We ran DFT (LDA) on Na3NiGe3 in Cmcm and found that its conventional cell volume (Z = 4) is 588.6 Å³.
We ran DFT (r2SCAN) on TcIrAl2 in Fm-3m and found that its volume of the conventional unit cell is 217.4 Å³ and its number of formula units Z is 4.
When HfNbO4 in P21/c is calculated with SevenNet-l3i5 (machine-learned potential), the unit cell volume (12 atoms) is 150.7 Å³ and the volume per atom is 12.56 Å³.
We ran DFT (PBEsol) on PdCo6 in C2/m and found that its volume of the conventional unit cell (Z = 2) is 154.9 Å³ and its volume per atom is 11.07 Å³.
When rhombohedral Bi in R-3m is calculated with DFT (PBE), the unit cell volume (hexagonal axes, 6 atoms) is 221.2 Å³.
When ScNiGa in P-62m is calculated with DFT (PBEsol), the unit cell volume (Z = 3) is 136.4 Å³.
We ran r²SCAN+rVV10 on TaPtSi in P63mc and found that its unit cell volume (6 atoms) is 92.01 Å³ and its volume per atom is 15.33 Å³.
When In4PAs2Sb in Aem2 is calculated with PET-OMat-S+D3(BJ) (machine-learned potential), the unit cell volume is 938.0 Å³ and the number of formula units Z is 4.
We ran DFT (r2SCAN) on K3La2V3O12 in C2/c and found that its unit cell volume is 1277 Å³ and its number of formula units Z is 4.
We ran r²SCAN+U on laihunite (Fe3Si2O8) and found that its unit cell volume (Z = 2) is 286.3 Å³.
We ran DFT (r2SCAN) on SrPd2AlGe in I4mm and found that its cell volume V (10 atoms) is 200.9 Å³ and its volume per atom is 20.09 Å³.
We ran DFT (PBEsol) on Ni4AuCuSn2 in R-3m and found that its unit cell volume (hexagonal axes, 24 atoms) is 325.0 Å³.